Simulation summary

Ac1 At1 S1 [R-3m] / HSE / calculated band gap 3.6 eV
N2 Ti1 Zr1(001) [I4₁/amd], 6.6 Å slab / SCAN+rVV10 / calculated band gap 0.0 eV
C₁₂H₁₂CdI₂N₂ [C2/c] / HSE / calculated band gap 3.0 eV
Cd1 Pb1 S2 [R-3m] / HSE / calculated band gap 1.5 eV
As2 Ge2 Mo1 W1 [Cm] / HSE (remark: without spin-orbit coupling) / calculated band gap 0.1 eV
HfPtCu2 [P4/mmm] / HSE12s / calculated band gap 0.0 eV
Cu2(OH)3Cl [Pnma] / HSE / calculated band gap 3.7 eV
C₁₃H₁₀ClFO₃S₂ [P-1] / HSE / calculated band gap 3.4 eV
MgV5O12 [C2], -1% uniaxial strain along [100] / HSE / calculated band gap 1.2 eV
Ru5 Si2 V1 Y2 [P4/mbm] / r²SCAN / calculated band gap 0.0 eV
Cu1 F2 O2 Sr2 [I4/mmm] / HSE / calculated band gap 2.9 eV
F13 Ge2 Sc2 Te1 [P-1] / r2SCAN+rVV10 / calculated band gap 1.5 eV